Calculated properties

angelellite (Fe4O3(AsO4)2) (space group P-1), (1-11) surface, ending in O over FeO / r²SCAN+U / Fe magnetic moment (topmost sites, within atomic spheres): 3.65 Bohr magnetons